Computed values

We ran r2SCAN meta-GGA on rhombohedral Al3CuHf2 (R-3m) and found that its bulk elastic modulus is 134 GPa. When free holes in B20 osmium monosilicide is calculated with HSE06+SOC, the Seebeck coefficient S at T = 600 K and doping concentration 1e+18 cm⁻³ is 612 μV/K, the Seebeck coefficient S at T = 600 K and doping concentration 1e+19 cm⁻³ is 458 μV/K, the Seebeck coefficient S at T = 600 K and doping concentration 1e+20 cm⁻³ is 265 μV/K and the Seebeck coefficient S at T = 600 K and doping concentration 1e+21 cm⁻³ is 98 μV/K. When orthorhombic Mn3V2Si (Cmmm) is calculated with r2SCAN meta-GGA, the resistivity–mean free path product along the worst axis is 26.4 ×10⁻¹⁶ Ω m² and the transport spin polarization is 78 %. When tetragonal Al8Cu4Th (I4/mmm) is calculated with r2SCAN meta-GGA, the mass density is 5.81 g/cm3, the energy relative to competing phases is 14 meV atom⁻¹, the energy of cohesion is 4.17 eV per atom and the Fermi-level density of states is 0.36 per eV per atom. We ran PBEsol+DMFT at 600 K on tetragonal In2Pd5Ni (P4/mmm) (double counting: following, kelvin: 600) and found that its magnetic-ion character at the poorer band edge in DMFT, set to 0 if gapless or if a wide band determines the gap is 0.00 %. When the (11-20) surface of YAgSe2 (P-3m1) (8.0 Å film) is calculated with HISS (remark: doubtful: it includes the strain energy of another functional's geometry), the specific surface energy is 0.60 J m-2. We ran r2SCAN+rVV10 on tetragonal MnRb4S4 (P4_2/nmc) and found that its average QTAIM charge of Rb is 0.80 e, its average QTAIM charge of Mn is 1.22 e and its average QTAIM charge of S is -1.11 e. We ran r2SCAN meta-GGA on monoclinic TiMgN2 (P2/c) and found that its average sound velocity vm is 6.81 km s⁻¹, its longitudinal sound velocity along the fastest direction is 10.59 km s⁻¹, its minimum acoustic velocity v_min over all propagation directions is 5.37 km s⁻¹, its characteristic acoustic impedance of the polycrystalline material is 42.1 MRayl and its amorphous limit of the lattice thermal conductivity at room temperature from the Cahill model is 1.70 W/(m·K). When orthorhombic AlNiRhMn (Pmmm) is calculated with SevenNet-0 (machine-learned potential) (remark: doubtful: it relaxed to a cell whose proportions differ from the given one's by over 8%), the enthalpy of formation is -0.49 eV per atom. We ran r2SCAN meta-GGA on RbPaV2O8 (P-3m1) and found that its me* is 2.20 m_e. When tetragonal Ga2RhTi2 (P4/mbm) is calculated with r2SCAN meta-GGA, the Ti 3d orbital occupancy per atom is 2.8, the band center ε_3d − EF of occupied Ti states is -1.77 eV, the Rh 4d orbital occupancy per atom is 8.3, the band center ε_4d − EF of occupied Rh states is -2.70 eV, the Ga 4s orbital occupancy per atom is 1.1 and the band center ε_4s − EF of occupied Ga states is -7.20 eV. We ran r2SCAN meta-GGA on hexagonal Ti4SnC2Bi (P-6m2) and found that its CIE L* is 75, its a* (CIELAB colour) is 1, its CIELAB b* is 5 and its C*ab is 5. We ran r2SCAN meta-GGA on tetragonal AlRh5Mg2Si2 (P4/mbm) and found that its resistivity–mean free path product along the worst axis is 52.7 ×10⁻¹⁶ Ω m². When cubic U3PbRb4S12 (Im-3m) is calculated with r2SCAN+SOC, the spin-orbit split-off energy is 0.046 eV, the valence-band spin splitting is 0.00 meV, the valence-band spin-splitting coefficient α is 0.00 eV Å, the SOC-induced conduction-band spin splitting is 0.00 meV and the SOC-induced spin-splitting parameter α (conduction band) is 0.00 eV Å. We ran HSE06 with spin-orbit coupling on orthorhombic CdLi2GeSe4 (Pmn2_1) and found that its calculated Eg is 2.40 eV. In the lab, CdLi2GeSe4 (orthorhombic) shows a band gap of 2.5 eV. We ran r2SCAN meta-GGA on tetragonal In4Mg2Sr (I4/mmm) and found that its hyperbolic window width is 0.00 eV and its mean imaginary dielectric constant ε₂ due to interband transitions at wavelengths of 800 to 2500 nm is 52. When Zr2V2CN3 (Cmmm) is calculated with r2SCAN+rVV10, the DOS near EF (about ±0.2 eV) is 0.483 states/eV per atom. We ran r2SCAN+rVV10 on LaAu3Te3 (R-3) and found that its density of electronic states at εF is 0.023 per eV per atom. When N_i in monoclinic Al4GeO8 (C2/m) is calculated with r2SCAN, against HSE06's band edges, the donor energy level below the bottom of the conduction band is 3.81 eV, the acceptor ionisation energy (EA − EV) is 3.02 eV and the energy separation between the deepest defect level and the nearest band edge is 2.93 eV. We ran HSE06+SOC on tetragonal ZnCd3Te4 (I-42m) and found that its Seebeck coefficient S of the undoped material at 900 K is -512 μV/K. We ran GGA-PBEsol on tetragonal InSc2SbTe2 (P-4m2) and found that its bulk elastic modulus is 68 GPa. When rhombohedral Al3Ni2CoRu2 (R3m) (+3% strain along the [1-100] axis, no transverse cell relaxation) is calculated with HSEsol (remark: doubtful: the cells may be in different spin or electronic states, so their differences needn't come from the stated change), the magnetic moment is 0.41 μB/atom. When monoclinic InTlCs2O4 (P2/m) is calculated with WC, the me* is 0.28 m_e. When a-Si0.6Sr0.26Al0.14O0.65N0.68 is calculated with r2SCAN with HSE06's shift (remark: a learned potential made the glass), the calculated Tauc bandgap Eg is 4.651 eV and the optical constant n at 633 nm is 1.827. We ran r2SCAN meta-GGA on a-Al2O3 covered by largely disordered Sc3Ni, with 7 interfacial O atoms per nm² (remark: a learned potential made the glass) and found that its work function of the metal surface exposed by separating the interface is 3.158 eV. We ran r2SCAN meta-GGA on the (20-21) surface of DyNiTl (P-62m) (no spin) and found that its specific surface energy is 1.15 J m-2. We ran r2SCAN+rVV10 on W3Se2Te4 (P3m1) and found that its cell length a is 3.457 Å, its c is 21.53 Å, its mass density is 9.087 g/cm3, its mean nearest-neighbour distance is 2.664 Å, its shortest Se–X distance (X in the first shell) is 2.568 Å and its d_max from Se to its first coordination shell is 2.569 Å. We ran r2SCAN+SOC on WP2 (C2/m) and found that its enthalpy of formation is -0.36 eV per atom. We ran r2SCAN+rVV10 on Cu2BeSiTe4 (I-42m) and found that its nearest-neighbour bond length d(Be–Te) is 2.48 Å, its nearest-neighbour bond length d(Cu–Te) is 2.53 Å and its nearest-neighbour bond length d(Si–Te) is 2.56 Å. When Pb_Bi in monoclinic BiSb3Te6 (Cm) (defect formation energy minimized over growth conditions) is calculated with r2SCAN+rVV10 with HSE06 band edges, the charge-state 0 formation energy (EF at the VB maximum) is 0.15 eV and the charge-state -1 formation energy (EF at the VB maximum) is 0.15 eV. When orthorhombic In2BaSe2S2 (Cccm) is calculated with r2SCAN+rVV10, the mean Bader atomic volume of barium is 27.2 Å^3, the mean Bader atomic volume of indium is 19.1 Å^3, the mean Bader atomic volume of selenium is 35.8 Å^3 and the mean Bader atomic volume of sulfur is 32.5 Å^3. We ran r2SCAN meta-GGA on a (0 0 1)-oriented surface of tetragonal GaNi2Ti2Sb (I-42d) (outermost layer a half-occupied layer of Ni, subsurface Ti) and found that its specific surface energy is 2.17 J m-2.